r2SCAN+rVV10 predicts that melt-quenched amorphous Ge₃₆S₂₅Te₃₉ (remark: a learned potential made the glass) has a harmonic specific heat at 100 K of 0.201 J/(g K), a harmonic specific heat at 150 K of 0.240 J/(g K), a harmonic specific heat at 200 K of 0.260 J/(g K), a harmonic specific heat at 250 K of 0.272 J/(g K), a harmonic specific heat at room temperature of 0.279 J/(g K) and a harmonic specific heat at 400 K of 0.286 J/(g K). DFT-r2SCAN gives a-Ir₈Ta₃₈W₅₄ (remark: a learned potential made the glass; some cells are partly ordered) a harmonic specific heat at 100 K of 0.100 J/(g K), a harmonic specific heat at 150 K of 0.118 J/(g K), a harmonic specific heat at 200 K of 0.125 J/(g K), a harmonic specific heat at 250 K of 0.129 J/(g K), a harmonic specific heat at room temperature of 0.131 J/(g K) and a harmonic specific heat at 400 K of 0.133 J/(g K). r2SCAN+rVV10 gives melt-quenched amorphous Zn₀.₈Al₀.₁₅In₀.₀₅O₁.₁ (remark: a learned potential made the glass) a harmonic specific heat at 500 K of 0.592 J/(g K) and a harmonic specific heat at 600 K of 0.610 J/(g K). r2SCAN+rVV10 predicts that amorphous Sb40Ge25Te35 (remark: a learned potential made the glass) has a harmonic specific heat at 500 K of 0.221 J/(g K) and a harmonic specific heat at 600 K of 0.222 J/(g K).